First-principles data

## BaCa3SiN4 (space group I41/a)
hybrid DFT (HSE06) results
E_form: -0.98 eV atom⁻¹